Within DFT (r2SCAN), trigonal Zr2Rh3Cd (P-3m1, trigonal) is found to have an intraband plasma frequency of 4.16 eV, a square root of the mean-square Fermi velocity of 3.87 ×10⁵ m/s, a product of resistivity and mean free path of 12.1 ×10⁻¹⁶ Ω m², a lowest plasma frequency ω_p of 3.69 eV, a maximum Drude plasma frequency of 4.38 eV and a ρ_0λ along the best axis of 11.2 ×10⁻¹⁶ Ω m².
Within DFT (r2SCAN), Y2Ag (P4/mmm) is found to have an intraband plasma frequency of 3.01 eV, a square root of the mean-square Fermi velocity of 3.66 ×10⁵ m/s, a product of resistivity and mean free path of 21.7 ×10⁻¹⁶ Ω m², a lowest plasma frequency ω_p of 1.32 eV, a maximum Drude plasma frequency of 3.57 eV and a ρ_0λ along the best axis of 15.6 ×10⁻¹⁶ Ω m².
Within DFT (r2SCAN), tetragonal MgNiPt2 (P4/mmm, tetragonal) is found to have an intraband plasma frequency of 2.87 eV, a square root of the mean-square Fermi velocity of 3.03 ×10⁵ m/s, a product of resistivity and mean free path of 20.6 ×10⁻¹⁶ Ω m², a lowest plasma frequency ω_p of 2.52 eV, a maximum Drude plasma frequency of 3.03 eV and a ρ_0λ along the best axis of 19.7 ×10⁻¹⁶ Ω m².
Within r2SCAN+rVV10, monoclinic Ba6PdN (C2/m, monoclinic) is found to have an intraband plasma frequency of 1.60 eV, a square root of the mean-square Fermi velocity of 2.60 ×10⁵ m/s, a product of resistivity and mean free path of 54.7 ×10⁻¹⁶ Ω m², a lowest plasma frequency ω_p of 1.32 eV, a maximum Drude plasma frequency of 1.84 eV and a ρ_0λ along the best axis of 41.7 ×10⁻¹⁶ Ω m².
Within DFT (r2SCAN), rhombohedral Mg3Ag4 (R-3, rhombohedral) is found to have an intraband plasma frequency of 7.64 eV, a square root of the mean-square Fermi velocity of 12.0 ×10⁵ m/s, a product of resistivity and mean free path of 10.5 ×10⁻¹⁶ Ω m², a lowest plasma frequency ω_p of 7.63 eV, a maximum Drude plasma frequency of 7.67 eV and a ρ_0λ along the best axis of 10.5 ×10⁻¹⁶ Ω m².
NiCu (P63/mmc) was studied in DFT (r2SCAN), where its intraband plasma frequency equals 5.62 eV, its square root of the mean-square Fermi velocity equals 4.82 ×10⁵ m/s, its product of resistivity and mean free path equals 7.81 ×10⁻¹⁶ Ω m², its lowest plasma frequency ω_p equals 4.92 eV, its maximum Drude plasma frequency equals 5.94 eV and its ρ_0λ along the best axis equals 6.84 ×10⁻¹⁶ Ω m².
Within DFT (r2SCAN), monoclinic Mg2PdGa2 (C2/m, monoclinic) is found to have an intraband plasma frequency of 5.97 eV, a square root of the mean-square Fermi velocity of 9.11 ×10⁵ m/s, a product of resistivity and mean free path of 13.2 ×10⁻¹⁶ Ω m², a lowest plasma frequency ω_p of 4.82 eV, a maximum Drude plasma frequency of 6.74 eV and a ρ_0λ along the best axis of 10.5 ×10⁻¹⁶ Ω m².
Lu2CTe (P63/mmc) was studied in DFT (r2SCAN), where its intraband plasma frequency equals 2.08 eV, its square root of the mean-square Fermi velocity equals 5.35 ×10⁵ m/s, its product of resistivity and mean free path equals 63.6 ×10⁻¹⁶ Ω m², its lowest plasma frequency ω_p equals 1.40 eV, its maximum Drude plasma frequency equals 2.35 eV and its ρ_0λ along the best axis equals 51.6 ×10⁻¹⁶ Ω m².
monoclinic Zr3Pt4Zn2 (C2/m, monoclinic) was studied in DFT (r2SCAN), where its intraband plasma frequency equals 2.97 eV, its square root of the mean-square Fermi velocity equals 3.16 ×10⁵ m/s, its product of resistivity and mean free path equals 18.7 ×10⁻¹⁶ Ω m², its lowest plasma frequency ω_p equals 2.62 eV, its maximum Drude plasma frequency equals 3.39 eV and its ρ_0λ along the best axis equals 14.8 ×10⁻¹⁶ Ω m².
Within DFT (r2SCAN), monoclinic Ca3Rh2Ga4 (C2/m, monoclinic) is found to have an intraband plasma frequency of 3.11 eV, a square root of the mean-square Fermi velocity of 4.04 ×10⁵ m/s, a product of resistivity and mean free path of 22.0 ×10⁻¹⁶ Ω m², a lowest plasma frequency ω_p of 2.28 eV, a maximum Drude plasma frequency of 3.73 eV and a ρ_0λ along the best axis of 16.9 ×10⁻¹⁶ Ω m².
Within DFT (r2SCAN), CaRhSn (P-62m) is found to have an intraband plasma frequency of 3.37 eV, a square root of the mean-square Fermi velocity of 4.42 ×10⁵ m/s, a product of resistivity and mean free path of 22.0 ×10⁻¹⁶ Ω m², a lowest plasma frequency ω_p of 2.43 eV, a maximum Drude plasma frequency of 3.75 eV and a ρ_0λ along the best axis of 19.5 ×10⁻¹⁶ Ω m².
Within DFT (r2SCAN), Ba5AgIn4 (P4/mmm) is found to have an intraband plasma frequency of 3.70 eV, a square root of the mean-square Fermi velocity of 5.38 ×10⁵ m/s, a product of resistivity and mean free path of 20.9 ×10⁻¹⁶ Ω m², a lowest plasma frequency ω_p of 3.02 eV, a maximum Drude plasma frequency of 4.00 eV and a ρ_0λ along the best axis of 17.0 ×10⁻¹⁶ Ω m².
Within DFT (r2SCAN), tetragonal LaNi4Si4 (I4/m, tetragonal) is found to have an intraband plasma frequency of 3.03 eV, a square root of the mean-square Fermi velocity of 3.62 ×10⁵ m/s, a product of resistivity and mean free path of 20.7 ×10⁻¹⁶ Ω m², a lowest plasma frequency ω_p of 2.87 eV, a maximum Drude plasma frequency of 3.11 eV and a ρ_0λ along the best axis of 19.7 ×10⁻¹⁶ Ω m².
monoclinic Cr2TiSe6 (C2/m, monoclinic) was studied in r2SCAN+rVV10, where its intraband plasma frequency equals 2.64 eV, its square root of the mean-square Fermi velocity equals 3.67 ×10⁵ m/s, its product of resistivity and mean free path equals 29.0 ×10⁻¹⁶ Ω m², its lowest plasma frequency ω_p equals 1.80 eV, its maximum Drude plasma frequency equals 3.27 eV and its ρ_0λ along the best axis equals 17.3 ×10⁻¹⁶ Ω m².
orthorhombic MnFe2 (Cmcm, orthorhombic) was studied in DFT (r2SCAN), where its intraband plasma frequency equals 2.53 eV, its square root of the mean-square Fermi velocity equals 3.37 ×10⁵ m/s, its product of resistivity and mean free path equals 31.6 ×10⁻¹⁶ Ω m², its lowest plasma frequency ω_p equals 1.42 eV, its maximum Drude plasma frequency equals 3.02 eV and its ρ_0λ along the best axis equals 22.5 ×10⁻¹⁶ Ω m².
tetragonal Zr5Ga2Bi (I4/mcm, tetragonal) was studied in DFT (r2SCAN), where its intraband plasma frequency equals 2.51 eV, its square root of the mean-square Fermi velocity equals 2.43 ×10⁵ m/s, its product of resistivity and mean free path equals 20.0 ×10⁻¹⁶ Ω m², its lowest plasma frequency ω_p equals 2.25 eV, its maximum Drude plasma frequency equals 2.63 eV and its ρ_0λ along the best axis equals 18.7 ×10⁻¹⁶ Ω m².
Ni4RuPt3 (C2/m) was studied in DFT (r2SCAN), where its intraband plasma frequency equals 5.12 eV, its square root of the mean-square Fermi velocity equals 3.24 ×10⁵ m/s, its product of resistivity and mean free path equals 8.23 ×10⁻¹⁶ Ω m², its lowest plasma frequency ω_p equals 4.88 eV, its maximum Drude plasma frequency equals 5.29 eV and its ρ_0λ along the best axis equals 7.69 ×10⁻¹⁶ Ω m².
AuSn2S (R-3m) was studied in DFT (r2SCAN), where its intraband plasma frequency equals 6.21 eV, its square root of the mean-square Fermi velocity equals 9.23 ×10⁵ m/s, its product of resistivity and mean free path equals 12.7 ×10⁻¹⁶ Ω m², its lowest plasma frequency ω_p equals 6.11 eV, its maximum Drude plasma frequency equals 6.43 eV and its ρ_0λ along the best axis equals 11.0 ×10⁻¹⁶ Ω m².
Within DFT (r2SCAN), tetragonal Sr2Mg4Zn3Al (P-4m2, tetragonal) is found to have an intraband plasma frequency of 5.36 eV, a square root of the mean-square Fermi velocity of 6.99 ×10⁵ m/s, a product of resistivity and mean free path of 12.6 ×10⁻¹⁶ Ω m², a lowest plasma frequency ω_p of 4.36 eV, a maximum Drude plasma frequency of 5.80 eV and a ρ_0λ along the best axis of 10.6 ×10⁻¹⁶ Ω m².
orthorhombic Ti3Nb2Al3 (Immm, orthorhombic) was studied in DFT (r2SCAN), where its intraband plasma frequency equals 2.63 eV, its square root of the mean-square Fermi velocity equals 2.64 ×10⁵ m/s, its product of resistivity and mean free path equals 20.2 ×10⁻¹⁶ Ω m², its lowest plasma frequency ω_p equals 2.34 eV, its maximum Drude plasma frequency equals 2.92 eV and its ρ_0λ along the best axis equals 17.0 ×10⁻¹⁶ Ω m².
hexagonal BaCu2Sn (P63/mmc, hexagonal) was studied in DFT (r2SCAN), where its intraband plasma frequency equals 3.96 eV, its square root of the mean-square Fermi velocity equals 6.46 ×10⁵ m/s, its product of resistivity and mean free path equals 22.1 ×10⁻¹⁶ Ω m², its lowest plasma frequency ω_p equals 2.59 eV, its maximum Drude plasma frequency equals 4.50 eV and its ρ_0λ along the best axis equals 18.5 ×10⁻¹⁶ Ω m².
Ca2Rh5SiB2 (P4/mbm) was studied in DFT (r2SCAN), where its intraband plasma frequency equals 3.13 eV, its square root of the mean-square Fermi velocity equals 4.56 ×10⁵ m/s, its product of resistivity and mean free path equals 25.7 ×10⁻¹⁶ Ω m², its lowest plasma frequency ω_p equals 2.72 eV, its maximum Drude plasma frequency equals 3.31 eV and its ρ_0λ along the best axis equals 23.1 ×10⁻¹⁶ Ω m².
Within DFT (r2SCAN), orthorhombic FeNi3Rh (Cmcm, orthorhombic) is found to have an intraband plasma frequency of 5.10 eV, a square root of the mean-square Fermi velocity of 3.61 ×10⁵ m/s, a product of resistivity and mean free path of 8.96 ×10⁻¹⁶ Ω m², a lowest plasma frequency ω_p of 4.19 eV, a maximum Drude plasma frequency of 5.77 eV and a ρ_0λ along the best axis of 6.49 ×10⁻¹⁶ Ω m².
Within r2SCAN+rVV10, orthorhombic Sn5PTe4 (Imm2, orthorhombic) is found to have an intraband plasma frequency of 3.37 eV, a square root of the mean-square Fermi velocity of 6.15 ×10⁵ m/s, a product of resistivity and mean free path of 28.4 ×10⁻¹⁶ Ω m², a lowest plasma frequency ω_p of 3.23 eV, a maximum Drude plasma frequency of 3.56 eV and a ρ_0λ along the best axis of 25.0 ×10⁻¹⁶ Ω m².